First-principles data

manganese(III) oxychloride (P2$_{1}$/m, No. 11)
functional: r²SCAN+U
conventional cell volume: 104.2 Å³
number of atoms in the cell: 6

PdPrSb$_{2}$ (P4/nmm, No. 129)
functional: r²SCAN+rVV10
conventional cell volume (8 atoms): 199.2 Å³

rutile-type ruthenium dioxide
functional: r2SCAN meta-GGA
conventional cell volume (6 atoms): 62.34 Å³

In$_{6}$Au$_{3}$Pd (P3m1, No. 156)
functional: r2SCAN meta-GGA
conventional cell volume (10 atoms): 227.8 Å³

AgAu3Se2 (R-3m)
functional: r2SCAN meta-GGA
conventional cell volume (hexagonal axes, 18 atoms): 368.6 Å³

Pt$_{3}$SnS$_{4}$Se$_{4}$ (P3m1, No. 156)
functional: SCAN+rVV10
conventional cell volume: 254.5 Å³
number of atoms in the cell: 12

GaHg$_{2}$CuS$_{4}$ (I-4, No. 82)
functional: r2SCAN meta-GGA
conventional cell volume: 351.7 Å³
number of atoms in the cell: 16

Au$_{3}$K$_{4}$F$_{13}$ (P4/m, No. 83)
functional: r2SCAN meta-GGA
conventional cell volume (20 atoms): 336.4 Å³

OsZnSrO$_{4}$ (I4mm, No. 107)
functional: MACE-MPA-0 (machine-learned potential)
conventional cell volume (14 atoms): 186.8 Å³

NiCuMn$_{2}$Ca$_{2}$As$_{4}$ (I2$_{1}$2$_{1}$2$_{1}$, No. 24)
functional: DFT (PBEsol)
conventional cell volume: 683.2 Å³
number of atoms in the cell: 40
volume per atom: 17.08 Å³

CdTaTi$_{2}$ (Fm-3m, No. 225)
functional: r2SCAN meta-GGA
conventional cell volume (Z = 4): 281.8 Å³
volume per atom: 17.61 Å³

TiGeO$_{4}$ (F-43m, No. 216)
functional: rSCAN
conventional cell volume: 545.3 Å³
number of formula units Z: 4
volume per atom: 22.72 Å³

SrAg2AlSe4 (I222)
functional: r2SCAN meta-GGA
conventional cell volume (16 atoms): 395.3 Å³
volume per atom: 24.71 Å³

AlIn$_{2}$As$_{3}$ (P3m1, No. 156)
functional: DFT (PBEsol)
conventional cell volume (6 atoms): 158.2 Å³
volume per atom: 26.36 Å³

ZnV3O8 (Iba2)
functional: r²SCAN+U
conventional cell volume (Z = 8): 1183 Å³

beryllium acetylide (P4$_{2}$/mnm, No. 136)
functional: DFT-LDA
conventional cell volume: 54.00 Å³
number of formula units Z: 2
volume per atom: 8.999 Å³

thiospinel V$_{2}$CuS$_{4}$
functional: r²SCAN+rVV10
conventional cell volume: 947.5 Å³
number of atoms in the cell: 56

lithium orthovanadate (Cmcm, No. 63)
functional: r2SCAN meta-GGA
conventional cell volume (Z = 4): 347.8 Å³

Ga$_{3}$RhBa (I4mm, No. 107)
functional: TM
conventional cell volume: 209.5 Å³
number of atoms in the cell: 10

PdRhSrAs$_{2}$ (I-4m2, No. 119)
functional: r2SCAN meta-GGA
conventional cell volume: 197.3 Å³
number of formula units Z: 2
volume per atom: 19.73 Å³

SnGeTe$_{2}$ (Fdd2, No. 43)
functional: MACE-MPA-0 (machine-learned potential)
conventional cell volume: 991.8 Å³
number of formula units Z: 8

Sn$_{2}$Zr$_{2}$S$_{7}$Se (Pm, No. 6)
functional: r²SCAN+rVV10
conventional cell volume: 283.4 Å³
number of atoms in the cell: 12

Y$_{3}$As$_{2}$ (R-3m, No. 166)
functional: HSE12s
conventional cell volume (hexagonal axes): 420.0 Å³
number of atoms in the cell: 15
volume per atom: 28.00 Å³

Ca3SnTe4 (Pm-3m)
functional: PET-OMAD-S (machine-learned potential)
conventional cell volume: 249.5 Å³
number of formula units Z: 1